First-principles data

## SnSi3 [P-4m2], +1.5% biaxial strain in the (001) plane, other dimensions held
DFT-PBE results
calculated E_gap: 0.38 eV

## LiPdAs [#194]
DFT (r2SCAN) results
crystallographic density Dx: 6.88 g/cm³
decomposition energy (negative if stable): 12 meV per atom
E_coh: 3.41 eV/atom
D(EF): 0.37 per eV per atom